{"formula": "PO2", "sg": "Cm", "xc": "r2SCAN+rVV10", "unit cell volume [Å³]": 148.7, "number of atoms in the cell": 12}
{"formula": "Y₄PdAl₃ intermetallic", "sg": "Pmm2, #25", "xc": "r2SCAN meta-GGA", "unit cell volume [Å³]": 194.1, "number of atoms in the cell": 8, "volume per atom [Å³]": 24.26}
{"formula": "Nb₃Ru₆AlAg₂ intermetallic", "sg": "Immm, #71", "xc": "HSE06 hybrid DFT", "unit cell volume [Å³]": 357.8, "number of atoms in the cell": 24}
{"formula": "vanadium iron selenide (VFe₃Se₄)", "sg": "P4̄3m, #215", "xc": "PET-OMat-S (machine-learned potential)", "unit cell volume (Z = 1) [Å³]": 172.4}
{"formula": "Cd4 Cs2 K1 P4 Rb1", "sg": "C2/m, #12", "xc": "DFT (PBEsol)", "unit cell volume [Å³]": 719.0, "number of formula units Z": 2}
{"formula": "praseodymium indate perovskite", "xc": "r2SCAN meta-GGA", "unit cell volume (20 atoms) [Å³]": 277.0, "volume per atom [Å³]": 13.85}
{"formula": "FeRuI6", "sg": "P-31m", "xc": "r2SCAN+U", "unit cell volume [Å³]": 302.5, "number of formula units Z": 1}
{"formula": "CuAlS2", "sg": "P-4m2", "xc": "PBEsol+D3", "unit cell volume [Å³]": 71.15, "number of atoms in the cell": 4}
{"formula": "Cu1 In3 P2 Te2", "sg": "P4̄m2, #115", "xc": "r2SCAN meta-GGA", "unit cell volume [Å³]": 223.2, "number of formula units Z": 1}
{"formula": "lutetium silver fluoride (LuAgF₄)", "sg": "P4/mmm, #123", "xc": "PET-MAD-S 1.6 (machine-learned potential)", "unit cell volume [Å³]": 81.88, "number of formula units Z": 1}
{"formula": "Ba2NiHfO6", "sg": "P-3m1", "xc": "r2SCAN+U", "unit cell volume (10 atoms) [Å³]": 151.4}
{"formula": "As1 B4 P2 Sb1", "sg": "Cm, #8", "xc": "r2SCAN meta-GGA", "unit cell volume [Å³]": 219.0, "number of formula units Z": 2}
{"formula": "manganese zirconium fluoride (Mn₃ZrF₆)", "sg": "R3̄m, #166", "xc": "r2SCAN+U", "unit cell volume (hexagonal axes) [Å³]": 901.2, "number of formula units Z": 3}
{"formula": "YCo5", "sg": "P6/mmm", "xc": "SevenNet-l3i5 (machine-learned potential)", "unit cell volume (6 atoms) [Å³]": 83.11, "volume per atom [Å³]": 13.85}
{"formula": "Co1 F1 K2 O2", "sg": "P3̄m1, #164", "xc": "PET-OMat-S (machine-learned potential)", "unit cell volume (Z = 1) [Å³]": 80.16}
{"formula": "PdNi2Zn", "sg": "P4/mmm", "xc": "r2SCAN meta-GGA", "unit cell volume (4 atoms) [Å³]": 49.29}
{"formula": "nickel gold telluride (Ni₂AuTe₆)", "sg": "P3̄1m, #162", "xc": "DFT (PBEsol)", "unit cell volume [Å³]": 208.7, "number of atoms in the cell": 9}
{"formula": "Na2 O7 Se2", "sg": "P1̄, #2", "xc": "r2SCAN+rVV10", "unit cell volume [Å³]": 298.5, "number of atoms in the cell": 22}
{"formula": "scandium(III) iodide", "sg": "P6₃/m, #176", "xc": "HSE06 hybrid DFT", "remark": "doubtful: it relaxed to a cell whose proportions differ from the given one's by over 8%", "unit cell volume (8 atoms) [Å³]": 407.3}
{"formula": "lithium calcium phosphide (LiCaP)", "sg": "P6̄2m, #189", "xc": "PET-OMAD-S+D3(BJ) (machine-learned potential)", "unit cell volume [Å³]": 160.1, "number of atoms in the cell": 9}
{"formula": "gallium monophosphide", "sg": "P4₂/mnm, #136", "xc": "r2SCAN-L", "unit cell volume [Å³]": 170.9, "number of atoms in the cell": 8}
{"formula": "copper cobalt aluminum selenide (CuCo₄AlSe₈)", "sg": "F4̄3m, #216", "xc": "MACE-MPA-0 (machine-learned potential)", "unit cell volume (Z = 4) [Å³]": 1036}
{"formula": "ScZrAl4", "sg": "F-43m", "xc": "r2SCAN-L", "unit cell volume (Z = 4) [Å³]": 419.4}
{"formula": "potassium rubidium hafnium chloride (KRbHfCl₆)", "sg": "F4̄3m, #216", "xc": "DFT (PBE)", "unit cell volume [Å³]": 1107, "number of formula units Z": 4, "volume per atom [Å³]": 30.75}